First-principles data

In7As6Sb (space group R3m); r2SCAN+D3(BJ)-ATM (remark: doubtful: it includes the strain energy of another functional's geometry); enthalpy of formation: -0.34 eV per atom
CdDyFrSe₃ (space group Cmcm, #63); r2SCAN+rVV10 (remark: 4f levels left out); E_hull: 0.0 meV atom⁻¹; D_calc: 6.43 g/cm³; SOC-corrected formation energy: -1.587 eV per atom
Ti4W2C3As3 (space group C2/c); DFT-r2SCAN; N(E_F) including spin-orbit coupling: 0.30 per eV per atom
Ca3Ce2HfN6 (space group C2/m); DFT-r2SCAN; average QTAIM atomic volume of Ca: 12.3 Å3; average QTAIM atomic volume of Ce: 16.3 Å3; average QTAIM atomic volume of Hf: 11.2 Å3; average QTAIM atomic volume of N: 16.0 Å3